First-principles data

At the r2SCAN with hybrid band edges level, Si₀.₈B₀.₂O₁.₆₃N₀.₁₈/GaN (remark: a learned potential made the glass; this method failed a lab check: barrier for electrons) shows a conduction band offset Ec(insulator) − Ec(semiconductor) of 3.89 eV. According to r2SCAN with HSE06 band edges, the WRh₃/Ge(110) interface (remark: this method failed its lab check) has a Schottky barrier to the conduction band of 0.67 eV and a Schottky barrier to the valence band of -0.02 eV. At the r2SCAN+rVV10 with HSE06 band edges level, P4/mmm CoPt(100) on Fdd2 Ag2O3(110) (remark: this method failed a lab check: a barrier's change between two metals on one substrate) shows a Schottky barrier to the conduction band of 0.27 eV and a Schottky barrier to the valence band of 1.43 eV. At the r2SCAN with hybrid band edges level, Ti₀.₈La₀.₂O₁.₁₆N₀.₅/4H-SiC (remark: a learned potential made the glass; this method failed a lab check: barrier for electrons) shows a conduction band offset Ec(insulator) − Ec(semiconductor) of -0.564 eV. According to r2SCAN with HSE06 band edges, LaRh2 on 3C-SiC(110) (remark: this method failed its lab check) has a Schottky barrier to the conduction band of 0.68 eV and a Schottky barrier to the valence band of 1.55 eV. In experiments on W on Ga2O3 (β), the Schottky barrier for electrons is 0.91 eV (n-type, doping 5-8E18 per cm3, e-beam evaporated contact, ideality factor 1.40, I-V). According to r2SCAN+rVV10 with HSE06 band edges, body-centered cubic W(110)/monoclinic Ga₂O₃(100) (remark: this method failed a lab check: a barrier's change between two metals on one substrate) has a Schottky barrier to the conduction band of 0.575 eV and a Schottky barrier to the valence band of 3.59 eV. At the r2SCAN+rVV10 with HSE06 band edges level, P63/mmc Tb(10-10) on P-4m2 InGaP2(001) [zincblende (100)] (remark: this method failed a lab check: a barrier's change between two metals on one substrate; 4f levels left out) shows a Schottky barrier to the conduction band of 0.99 eV and a Schottky barrier to the valence band of 0.79 eV. According to r2SCAN+rVV10 with HSE06 band edges, the interface between Pb(111) and La₂SiO₅(100) has a Schottky barrier to the conduction band of 2.83 eV.